Task: estimate the r2SCAN meta-GGA result for CaMgPtGa in Amm2.
Answer: ħω_p (intraband, unscreened) 4.06 eV, minimum unscreened plasma energy over polarizations 3.15 eV, lowest bulk plasmon energy 11.89 eV, localized surface plasmon resonance quality factor −ε1/ε2 at 633 nm 0.49, absorptance averaged over the solar spectrum in the opaque limit 37 % and daylight transmission at 10 nm thickness 37 %

Q: What does rVV10 give for Cu2SiCl6 in R3 (remark: doubtful)?
A: The hole conductivity effective mass (directional harmonic mean) is 3.257 m₀.

Q: What does r2SCAN meta-GGA give for Hf3NiRh2Al3 in P-62m?
A: The zz component of the Hf electric-field-gradient tensor in its principal axis system is 13.5 ×10²¹ V/m², the EFG asymmetry parameter η at the Hf site is 0.18, the magnitude of the Hf quadrupole coupling constant is 1096 MHz, the position of the highest-frequency peak in the hafnium NQR spectrum is 234 MHz, the zz component of the Ni electric-field-gradient tensor in its principal axis system is 3.56 ×10²¹ V/m² and the EFG asymmetry parameter η at the Ni site is 0.00.

Task: estimate the r2SCAN meta-GGA result for Ta2NiB3 in Fmmm.
Answer: ħω_p (intraband, unscreened) 3.27 eV, minimum unscreened plasma energy over polarizations 2.98 eV, lowest bulk plasmon energy 21.59 eV, absorptance averaged over the solar spectrum in the opaque limit 47 %, daylight transmission at 10 nm thickness 25 % and bandwidth of hyperbolic dispersion 0.00 eV

Q: What does r2SCAN meta-GGA give for ScRuGa3 in Pm-3m?
A: The interband part of Im ε(ω) at a photon energy of 3 eV is 13 and the interband part of Im ε(ω) at a photon energy of 5 eV is 11.

Q: What does r2SCAN + SOC give for electron carriers in Ag3SbS4 in I-42m (remark: The undoped crystal's own electrons and holes change the coefficient by 10 μV/K or more up to 10¹⁸ per cm³ at 600 K and up to 10¹⁹ at 900 K, and the second set's often at heavier doping and lower temperature too. Those values hang on the gap, and on giving electrons and holes the same relaxation time. r2SCAN usually makes a gap too narrow. HSE06 gives these bands a gap of 1.16 eV)?
A: The maximum PF/τ at 600 K with a Seebeck coefficient of at least 100 μV/K in magnitude is 3.5 ×10¹⁰ W/(m K² s) and the maximum PF/τ at 900 K with a Seebeck coefficient of at least 100 μV/K in magnitude is 9.8 ×10¹⁰ W/(m K² s).

Task: estimate the MACE-MPA-0 (machine-learned potential) result for ordered PbS0.2Se0.4Te0.4 in R3m.
Answer: V/N 31.6 Å^3/atom

Task: estimate the r2SCAN meta-GGA result for strontium zincate in Pna2_1.
Answer: formation enthalpy -2.24 eV/atom

Q: What does DD-RSH-CAM give for Li_Ca in triclinic CaSi2O5 (2i position, fractional coordinates 0.11, 0.53, 0.21) (remark: further charges may be stable)?
A: The (0/-) charge transition level above the VBM is 2.43 eV and the (0/-) charge transition level below the CBM is 6.54 eV.

Q: What does r2SCAN meta-GGA give for triclinic potassium gadolinium double molybdate?
A: The magnetization M is 0.00 μB/atom.

Task: estimate the r2SCAN meta-GGA result for HfTiSi in P-62m.
Answer: bulk modulus K 151 GPa

Task: estimate the HSE06 + SOC result for hole carriers in barium hexafluoroplumbate(IV) in R-3 (remark: The holes are so heavy that they may hop rather than move in bands, which the calculation assumes).
Answer: S (900 K, doping 1e+18 cm⁻³) 911 uV/K, S (900 K, doping 1e+19 cm⁻³) 713 uV/K, S (900 K, doping 1e+20 cm⁻³) 515 uV/K and S (900 K, doping 1e+21 cm⁻³) 317 uV/K

Task: estimate the r2SCAN meta-GGA result for Sr4Au2N in I4/mmm.
Answer: V/N 29.5 Å^3/atom

Q: What does r2SCAN meta-GGA give for lithium zinc chloride in Fd-3m?
A: The elastic stiffness constant C11 is 51.1 GPa, the elastic stiffness constant C12 is 28.6 GPa and the elastic stiffness constant C44 is 23.6 GPa.

Q: What does r2SCAN+rVV10 with HSE06 band edges give for V_Si in Ba13Sn8Si6As22 in I-42m (4d (0, 0.5, 0.25), growth limit minimizing the defect's ΔHf) (remark: further charges may be stable)?
A: The formation energy at the VBM for charge state +2 is 0.80 eV, the formation energy at the VBM for charge state +1 is 1.19 eV, the formation energy at the VBM for charge state 0 is 1.93 eV, the formation energy at the VBM for charge state -1 is 2.90 eV, the formation energy at the VBM for charge state -2 is 3.37 eV and the formation energy at the VBM for charge state -4 is 4.88 eV.

Q: What does r2SCAN meta-GGA give for Ba8SrCa2 in C2/m?
A: The site-projected magnetic moment of Sr is 0.07 μ_B.

Q: What does r2SCAN meta-GGA give for LiMnPaS4 in Imma?
A: The electron effective mass is 6.40 m₀.

Q: What does CHGNet 0.3.0 (machine-learned potential) give for nickeline (nickel monoarsenide) (+1.5% equibiaxial strain in (0001))?
A: The strain energy is 3.000 meV atom⁻¹ and the average in-plane stress (tensile positive) is 1.937 GPa.

Q: What does GGA-PBEsol give for BaAuSi in Pmma?
A: The polycrystalline transverse sound velocity is 1.830 km s⁻¹ and the Debye characteristic temperature from elastic data is 205.3 K.

Q: What does r2SCAN meta-GGA give for LaMg3Si2 in C2/m?
A: The 5d-projected electron count per La site in the occupied bands is 2.4, the band center ε_5d − EF of occupied La states is -2.37 eV, the 4f-projected electron count per La site in the occupied bands is 0.2, the band center ε_4f − EF of occupied La states is -1.52 eV, the 3p-projected electron count per Si site in the occupied bands is 3.9 and the band center ε_3p − EF of occupied Si states is -2.53 eV.

Q: What does SOGGA11 give for RhAl3 in Pm-3n (remark: without LO-TO splitting)?
A: The ω_max(Γ) is 547 cm-1.

Q: What does HSE06 hybrid DFT give for Rb4O8ICl3 in Imm2 (+1% uniaxial strain along [010])?
A: The calculated VBM–CBM gap is 3.10 eV.

Task: estimate the HSE06 hybrid DFT result for the (101) surface of Sr2ZnO3 in Pnma (ending in Sr over 2 O and Sr, from the bulk band edges).
Answer: E_vac − E_VBM 3.36 eV

Q: What does BEEF-vdW give for MgCu4Bi in F-43m?
A: The formation enthalpy is -0.02 eV/atom.

Q: What does r2SCAN meta-GGA give for ordered Ba0.5Sr0.5ZnOSe in P3m1?
A: The conduction-band Fröhlich electron–phonon coupling constant is 1.10, the electron polaron binding energy is 40 meV, the polaron mass for electrons is 0.27 m₀, the Fröhlich α (holes) is 2.11, the binding energy E_pol of a hole polaron is 78 meV and the effective mass of the hole polaron is 1.6 m₀.

Task: estimate the HSE06 + SOC result for holes in YRh3Si2 in P6/mmm.
Answer: S (600 K, doping 1e+18 cm⁻³) -4 uV/K, S (600 K, doping 1e+19 cm⁻³) -4 uV/K, S (600 K, doping 1e+20 cm⁻³) -4 uV/K and S (600 K, doping 1e+21 cm⁻³) -1 uV/K

Q: What does HSE06 hybrid DFT give for half-Heusler TbNiSb(110) surface in F-43m (outermost layer TbNiSb, subsurface TbNiSb, from the bulk band edges) (remark: 4f levels left out)?
A: The surface electron affinity is 3.25 eV.

Task: estimate the r2SCAN meta-GGA result for CaAg2Au4Sn in R-3m.
Answer: 5p-projected electron count per Sn site in the occupied bands 3.0 and band center ε_5p − EF of occupied Sn states -4.00 eV

Q: What does HSE06 hybrid DFT give for ZrAl3-type Pd3In in I4/mmm (+2% biaxial strain in the (100) plane)?
A: The lowest Γ-point phonon frequency excluding acoustic modes (imaginary reported as negative) is 86.99 cm-1.

Q: What does r2SCAN+U give for Cs2VF4 in I4/mmm (temp. 300 K)?
A: The lattice component of thermal conductivity (κl) is 2.3 W/m·K, the monoisotopic lattice thermal conductivity is 2.3 W/m·K, the κL at 100 nm grain size is 1.7 W/m·K, the phonon thermal diffusivity is 1.2 mm²/s, the ρc_v is 1.97 MJ/(m³ K) and the specific-heat-weighted anharmonic phonon linewidth in percent of frequency is 4.5.

Q: What does HSE06 hybrid DFT give for type-A CoSi2 contact on Si(111), CoSi2(111)∥Si(111), with Bi dopant atoms on interfacial Si sites (1.95 × 10¹⁴ atoms per square centimeter) (remark: the contact is strongly strained; an idealized interface; the same calculation in r2SCAN failed its lab check)?
A: The dopant segregation energy (interface minus Si bulk) is -0.56 eV, the energy of segregation to the interface from within CoSi2 is -1.42 eV and the E(impurity in CoSi2) − E(impurity in Si) is 0.85 eV.

Q: What does r2SCAN meta-GGA give for LiNpRh2 in P4/mmm?
A: The mean Bader basin volume V_Bader of Li is 3.1 Å^3, the mean Bader basin volume V_Bader of Np is 19.1 Å^3 and the mean Bader basin volume V_Bader of Rh is 21.1 Å^3.